Simulation summary

Free carriers (electrons) in monoclinic Bi2O3 (P21/c, no. 14) was studied in HSE06 + spin-orbit coupling, where its highest power factor normalised by the relaxation time at 300 K equals 8.4 ×10¹⁰ W/(m K² s), its highest power factor normalised by the relaxation time at 600 K equals 14 ×10¹⁰ W/(m K² s) and its highest power factor normalised by the relaxation time at 900 K equals 17 ×10¹⁰ W/(m K² s).
Within r²SCAN, monoclinic Hf2Te3Se5 (Pm, no. 6) is found to have a bulk modulus B0 of 36 GPa.
Within r²SCAN+rVV10, orthorhombic ZnLa4Te3 (Cmmm, no. 65) is found to have a single-crystal elastic constant C11 of 91.9 GPa, a single-crystal elastic constant C12 of 16.8 GPa, a single-crystal elastic constant C13 of 62.3 GPa, a single-crystal elastic constant C22 of 137 GPa, a single-crystal elastic constant C23 of 12.7 GPa and a single-crystal elastic constant C33 of 88.5 GPa.
Within HSE06, monoclinic ReMoTiSe6 (Cm, no. 8) ((010)-plane biaxial strain: -3.6%) is found to have a computed energy gap of 0.00 eV.
Within r²SCAN+rVV10, tetragonal PbTe3 (I4/mmm, no. 139) is found to have a Vzz(Pb) of -20.2 ×10²¹ V/m² and an asymmetry parameter of the electric field gradient at Pb of 0.00.
cubic RuFe4Sc (F-43m, no. 216) was studied in r²SCAN, where its site-projected magnetic moment of Sc equals -0.41 μB, its site-projected magnetic moment of Fe equals 2.78 μB and its site-projected magnetic moment of Ru equals 1.33 μB.
rhombohedral LaKTe2 (R3m, no. 160) was studied in WC, where its electron effective mass equals 0.61 m_0.
Mo2C(101) covered by NdGa2(0001) was studied in r²SCAN+rVV10, where its work of separation equals 3.56 J/m^2, its shortest distance across the interface equals 2.33 Å and its ΔΦ (NdGa2 relative to Mo2C) equals 0.732 eV.
Within r²SCAN, LiBa2Fe2N3 (C2/c) (at 300 K) is found to have a κL ∥ a (within one 100 nm grain) of 2.8 W/(m·K), a κL ∥ b (within one 100 nm grain) of 2.1 W/(m·K) and an intragranular κ_lat along the c axis (grain size 100 nm) of 2.4 W/(m·K).
orthorhombic Al6Ga2Cu (Immm, no. 71) was studied in r²SCAN, where its mean imaginary part of the interband dielectric function from 800 to 2500 nm equals 20.
Within HSE06, monoclinic WKRbS4 (P21/m, no. 11) is found to have a computed smallest valence-to-conduction band separation at the same k-point of 2.84 eV, a computed band gap in the presence of spin-orbit coupling of 2.81 eV and a computed SOC-corrected minimum direct gap of 2.83 eV.
trigonal AlMgKH6 (P312, no. 149) was studied in r²SCAN, where its Vzz(H) equals -0.52 ×10²¹ V/m², its asymmetry parameter of the electric field gradient at H equals 0.96, its H quadrupolar coupling constant CQ (absolute value) equals 0.036 MHz and its highest nuclear quadrupole resonance frequency of hydrogen equals 0.036 MHz.
Within r²SCAN+rVV10 with HSE06 band edges, a Sb atom occupying a Sn lattice site (SbSn) in monoclinic SnCdAg2SeS3 (Cm, no. 8) (at the chemical potential limit most favorable to the defect) is found to have a defect formation energy ΔHD,q (q = +1, EF = EV) of 0.09 eV, a defect formation energy ΔHD,q (q = 0, EF = EV) of 0.90 eV and a defect formation energy ΔHD,q (q = -1, EF = EV) of 2.10 eV.
trigonal IrLiNaCl6 (P-31c, no. 163) was studied in r²SCAN, where its DOS at EF equals 0.30 per eV per atom.
CdZn4S2Se3 (R3m) was studied in r²SCAN, where its electron effective mass equals 0.14 m_0.
hexagonal Rh6ZrGe4 (P-6m2, no. 187) was studied in r²SCAN, where its 400–700 nm absorption cross section per volume of a sphere in water in the small-particle limit equals 13 μm²/μm³ and its 700–1350 nm absorption cross section per volume of a sphere in water in the small-particle limit equals 4.6 μm²/μm³.